Au2SnSb (P4/mmm) was studied in DFT (r2SCAN), where its unit cell volume equals 92.60 Å³ and its number of atoms in the cell equals 4.
Within DFT (r2SCAN), Cd3BeS4 (Pmn2_1) is found to have a unit cell volume (16 atoms) of 352.6 Å³.
AuLi8 (I4/mmm) was studied in DFT (r2SCAN), where its unit cell volume equals 317.7 Å³ and its number of formula units Z equals 2.
KLaUS4 (Imma) was studied in r²SCAN+rVV10, where its unit cell volume equals 878.6 Å³ and its number of formula units Z equals 4.
KNa2BiBr6 (R3) was studied in MACE-MPA-0 (machine-learned potential), where its unit cell volume (hexagonal axes) equals 1066 Å³, its number of formula units Z equals 3 and its volume per atom equals 35.55 Å³.
Within DFT (r2SCAN), Zr4CoNiP2 (Pm) is found to have a unit cell volume (8 atoms) of 133.7 Å³.
Ag3GeF7 (R3m) was studied in PET-MAD-S 1.6 (machine-learned potential), where its unit cell volume (hexagonal axes, Z = 3) equals 431.9 Å³.
Within r²SCAN+rVV10, P2Se5 (P21/c) is found to have a unit cell volume of 749.3 Å³ and a number of atoms in the cell of 28.
Al2PN (P4/mmm) was studied in hybrid DFT (HSE06), where its unit cell volume (Z = 1) equals 49.28 Å³.
Within DFT (r2SCAN), YMg8Zn4 (I4/mmm) is found to have a unit cell volume of 513.0 Å³, a number of formula units Z of 2 and a volume per atom of 19.73 Å³.
Within DFT (r2SCAN), ZnHfN2 (Pm) is found to have a unit cell volume of 150.1 Å³ and a number of atoms in the cell of 12.
RbYTe2 (P6_3/mmc) was studied in r²SCAN+rVV10, where its unit cell volume (Z = 2) equals 294.3 Å³.
Cu2InSn (Pmc2_1) was studied in GAM (remark: doubtful: it relaxed to a cell whose proportions differ from the given one's by over 8%), where its unit cell volume equals 149.5 Å³, its number of formula units Z equals 2 and its volume per atom equals 18.69 Å³.
Within DFT-LDA, Ga2AlPSb2 (Imm2) is found to have a unit cell volume of 300.3 Å³ and a number of formula units Z of 2.
Within DFT (PBEsol), Cs2SeF2BrCl3 (Fmm2) is found to have a unit cell volume (36 atoms) of 1046 Å³ and a volume per atom of 29.07 Å³.
Within r²SCAN+SOC, Sc2Rh4Cu2B (I4/mmm) is found to have a unit cell volume (18 atoms) of 244.7 Å³ and a volume per atom of 13.60 Å³.
Ba6SiGeO2 (I-42m) was studied in DFT (PBEsol), where its unit cell volume equals 591.2 Å³ and its number of formula units Z equals 2.
Within TM, Sr3VAsO8 (R3m) is found to have a unit cell volume (hexagonal axes, 39 atoms) of 545.0 Å³ and a volume per atom of 13.97 Å³.
IrCuC4 (Cmmm) was studied in vdW-DF, where its unit cell volume (12 atoms) equals 140.0 Å³.
Within DFT (r2SCAN), GdFe2GeC (Cmcm) is found to have a unit cell volume (Z = 4) of 288.2 Å³.
Within r²SCAN+D3, rhombohedral bismuth telluride (R-3m) is found to have a unit cell volume (hexagonal axes) of 525.8 Å³, a number of atoms in the cell of 15 and a volume per atom of 35.05 Å³.
Within SevenNet-0 (machine-learned potential), strontium hexafluorogermanate (Fm-3m) is found to have a unit cell volume (32 atoms) of 609.7 Å³.
orthorhombic calcium chloride (Pnnm) was studied in DFT (PBEsol), where its unit cell volume equals 163.1 Å³ and its number of formula units Z equals 2.
Within DFT (PBEsol), Mn3Ga (P-6m2) is found to have a unit cell volume of 45.11 Å³, a number of atoms in the cell of 4 and a volume per atom of 11.28 Å³.